Simulation summary

crystal  space group  functional  result
monoclinic AuInSi2Te6  C2/c  r2SCAN+rVV10  C44 15.0 GPa; C55 14.2 GPa; C66 18.3 GPa; C15 7.4 GPa; C25 1.1 GPa; C35 0.6 GPa
tetragonal Y2CrO6  I-42m  DFT-r2SCAN  C11 180 GPa; C12 108 GPa; C13 104 GPa; C33 210 GPa; C44 8.3 GPa; C66 76.4 GPa
orthorhombic Co3V2O8  Cmc2_1  r2SCAN+U and HSE06  C11 195 GPa; C12 86.3 GPa; C13 94.1 GPa; C22 228 GPa; C23 95.1 GPa; C33 215 GPa
tetragonal CaMgGa3  I-4m2  DFT-r2SCAN  C11 103 GPa; C12 36.1 GPa; C13 23.2 GPa; C33 131 GPa; C44 45.3 GPa; C66 36.5 GPa
tetragonal Cu3FeS4  I-42m  DFT-r2SCAN  C11 105 GPa; C12 76.1 GPa; C13 76.4 GPa; C33 101 GPa; C44 29.6 GPa; C66 31.0 GPa
monoclinic Sr2Co2As2N  C2/m  DFT-r2SCAN  C46 8.2 GPa
monoclinic Sc4SnTe4  C2/m  r2SCAN+rVV10  C46 -7.0 GPa
trigonal Ag6Mo2O7ClF3  P3m1  DFT-r2SCAN  C11 83.4 GPa; C12 61.3 GPa; C13 61.5 GPa; C33 99.1 GPa; C44 5.4 GPa; C14 -2.4 GPa
Sc2ZrRu  Imm2  DFT-r2SCAN  C11 190 GPa; C12 42.0 GPa; C13 69.6 GPa; C22 154 GPa; C23 55.0 GPa; C33 159 GPa
RuGe2  C2/m  DFT-r2SCAN  C44 114 GPa; C55 110 GPa; C66 95.0 GPa; C15 9.0 GPa; C25 8.4 GPa; C35 -1.3 GPa
Y2AuSi  Amm2  DFT-r2SCAN  C11 145 GPa; C12 70.6 GPa; C13 59.2 GPa; C22 134 GPa; C23 51.4 GPa; C33 162 GPa
trigonal Mn3Nb6O11  P-3m1  r2SCAN+U  C11 320 GPa; C12 135 GPa; C13 131 GPa; C33 322 GPa; C44 57.1 GPa; C14 2.4 GPa